Simulation summary

r2SCAN+U predicts that Cr2O(PO4) in C2/c has a Λ50 (r2SCAN+U phonon BTE, 300 K) of 21.6 nm and a relative weight of four-phonon processes in the scattering of heat-conducting phonons at room temperature (r2SCAN+U Boltzmann transport) of 23.0 %.